DFT results

Formula  Space group  Theory  Result
CaAlSn  Pnma  DFT-r2SCAN  quadrupole coupling size (Al) 3.17 MHz; highest NQR line (Al) 0.936 MHz; field gradient Vzz (Sn) 10.1 ×10²¹ V/m²; field gradient's asymmetry (Sn) 0.55
BaBiAuTe3  P21/m  r2SCAN+rVV10  quadrupole coupling size (Bi) 131 MHz; highest NQR line (Bi) 21.9 MHz